Calculated properties

crystal & symmetry & theory & remark & orientation-averaged linear thermal expansion coefficient α$_L$(300 K) [10⁻⁶/K] & Grüneisen coefficient at a temperature of 300 K \\
\hline
Pb1 Sn1 & #123 & PBEsol & doubtful: differences from other cells or methods may come from unequal k-meshes, smearings or other settings & 24.36 & 2.581 \\